- SrPt₂ZnIn [I4̄m2]: DFT-r2SCAN imaginary part of the interband dielectric function at 3 eV 10, imaginary part of the interband dielectric function at 5 eV 4.1